- Ba1 O5 Sr4 [C2/m, No. 12], (31-2) face: r2SCAN E$_{vac}$ − E$_{VBM}$ 3.6 eV